## GdRh4Cd (F-43m, No. 216)
DFT (r2SCAN) results
bare Drude plasma energy: 4.27 eV
lowest bulk plasmon energy: 10.04 eV
plasmonic quality factor −ε_1/ε_2 at 633 nm: 0.45
solar absorptance of an opaque sample: 32 %
visible transmittance T_vis at a film thickness of 10 nm: 21 %
interband ε_2 averaged over 800–2500 nm: 63